With HSE06, we obtain for KNa2TlBrCl3 (space group Pm, No. 6) (ε_biax = +1.5% in the (001) plane) a softest optical mode frequency at q = 0 (negative if unstable) of 44.87 cm⁻¹. With r2SCAN+U+rVV10, we obtain for Na2TlTiBr6 (space group P1) a CBM effective mass of 7.50 m0.